DFT results

NaCu3Te2 [R-3m] | DFT-r2SCAN | mean Bader basin volume (Na): 10.0 Å³ | mean Bader basin volume (Cu): 12.8 Å³ | mean Bader basin volume (Te): 37.6 Å³
CuO12Ru3 [R3c, No. 161] | r2SCAN+U | mean Bader basin volume (Cu): 9.2 Å³ | mean Bader basin volume (Ru): 11.7 Å³ | mean Bader basin volume (O): 17.4 Å³
C14H12O8SZn [P2/c, No. 13] | r2SCAN+rVV10 | mean Bader basin volume (Zn): 10.4 Å³ | mean Bader basin volume (H): 4.5 Å³ | mean Bader basin volume (C): 10.2 Å³ | mean Bader basin volume (O): 16.3 Å³ | mean Bader basin volume (S): 6.9 Å³
CePt3Si [P4mm, No. 99] | DFT-r2SCAN | mean Bader basin volume (Ce): 18.7 Å³ | mean Bader basin volume (Pt): 21.4 Å³ | mean Bader basin volume (Si): 8.7 Å³
Mg3Au7 [C2/m] | DFT-r2SCAN | mean Bader basin volume (Mg): 5.6 Å³ | mean Bader basin volume (Au): 22.4 Å³
Ba2Ge3Ni5 [Ibam, No. 72] | DFT-r2SCAN | mean Bader basin volume (Ba): 30.8 Å³ | mean Bader basin volume (Ni): 17.8 Å³ | mean Bader basin volume (Ge): 22.2 Å³
Cs3O8RbRe2 [C2/m, No. 12] | DFT-r2SCAN | mean Bader basin volume (Cs): 36.9 Å³ | mean Bader basin volume (Rb): 25.0 Å³ | mean Bader basin volume (Re): 14.1 Å³ | mean Bader basin volume (O): 19.2 Å³
K3O8P2Sr [C2/m, No. 12] | DFT-r2SCAN | mean Bader basin volume (K): 19.5 Å³ | mean Bader basin volume (Sr): 16.3 Å³ | mean Bader basin volume (P): 2.8 Å³ | mean Bader basin volume (O): 17.3 Å³
AsI5Rb2 [I4mm, No. 107] | r2SCAN+rVV10 | mean Bader basin volume (Rb): 31.3 Å³ | mean Bader basin volume (As): 21.1 Å³ | mean Bader basin volume (I): 50.6 Å³
MoFePt2 [I4/mmm] | DFT-r2SCAN | mean Bader basin volume (Mo): 13.2 Å³ | mean Bader basin volume (Fe): 10.3 Å³ | mean Bader basin volume (Pt): 17.3 Å³
AlCuGa2Sr [I-4m2, No. 119] | DFT-r2SCAN | mean Bader basin volume (Sr): 18.6 Å³ | mean Bader basin volume (Cu): 18.1 Å³ | mean Bader basin volume (Ga): 24.9 Å³ | mean Bader basin volume (Al): 12.1 Å³
Al2O9Sr3Ti [P-3m1, No. 164] | DFT-r2SCAN | mean Bader basin volume (Sr): 14.9 Å³ | mean Bader basin volume (Al): 3.1 Å³ | mean Bader basin volume (Ti): 6.6 Å³ | mean Bader basin volume (O): 12.4 Å³
Cu3Pd4Pt [Pmma, No. 51] | DFT-r2SCAN | mean Bader basin volume (Pd): 15.1 Å³ | mean Bader basin volume (Pt): 16.7 Å³ | mean Bader basin volume (Cu): 11.2 Å³
ordered Ga0.5Al0.5O [R-3m, No. 166] | DFT-r2SCAN | mean Bader basin volume (Ga): 14.5 Å³ | mean Bader basin volume (Al): 3.1 Å³ | mean Bader basin volume (O): 11.8 Å³
La2Ge3Si [Fmmm] | DFT-r2SCAN | mean Bader basin volume (La): 23.4 Å³ | mean Bader basin volume (Ge): 24.3 Å³ | mean Bader basin volume (Si): 22.5 Å³
Al3LaO12Sr3Ta [Amm2, No. 38] | DFT-r2SCAN | mean Bader basin volume (Sr): 15.1 Å³ | mean Bader basin volume (La): 16.9 Å³ | mean Bader basin volume (Al): 3.2 Å³ | mean Bader basin volume (Ta): 8.4 Å³ | mean Bader basin volume (O): 12.4 Å³